Computed values

Within DFT (PBEsol), Nb1 Sc1 Si1 (#62) is found to have a net moment of 0.0 μB per atom.
Within HSE06 hybrid DFT, Ac3 Cs3 O8 Pu1 (#166) is found to have a calculated band gap of 3.2 eV.